Computed values

crystal; symmetry; system; functional; result
ZrGeTe4; Cmc21; -; r²SCAN; "conduction-band density of states effective mass 0.66 m_e; density of states effective mass of holes m_dh 0.55 m_e; average hole effective mass (r2SCAN) 0.50 m_e; smallest vertical gap to the next band up among states near the conduction band edge 0.00 eV; effective electron mass m_n* in the direction of lowest mass 0.34 m_e; effective electron mass m_n* in the direction of largest mass 0.47 m_e"
LaBrI₂; Cmcm; biaxial ε_∥ = +1.5%, (010) plane; HSE06+D3; wavenumber of the lowest-lying optical phonon at the Brillouin zone centre (negative if imaginary) 44.37 cm-1